DFT results

monoclinic Cs₂CrSe₂S in C2/c, No. 15
functional: r²SCAN+rVV10
mean field temperature: 179 K
Curie Weiss temperature: 179 K
magnon bandwidth: 86 meV

orthorhombic sodium iron technetium fluoride Na₂FeTcF₈ in Cmmm, No. 65
functional: r²SCAN+U
mean field temperature: 74 K
Curie Weiss temperature: -74 K